DFT results

formula	symmetry	functional	POP share of the total hole scattering rate at 300 K (pure crystal) [%]	p-type power factor anisotropy at 300 K (AMSET, best-axis peak over worst-axis value at the same doping)	p-type PF_max (AMSET, best axis, 300 K) [μW/(cm K²)]	AMSET electrical conductivity at 300 K for a hole concentration of 10¹⁹ cm⁻³ [S/cm]	AMSET-calculated mobility at 300 K for a hole concentration of 10¹⁹ cm⁻³ [cm2/V·s]
Ag₂BeGeO₄	I-4, tetragonal	AMSET without the carriers' screening of phonons (r2SCAN's bands fitted to HSE06's, with spin-orbit coupling)	82	9.6	5.7	2	1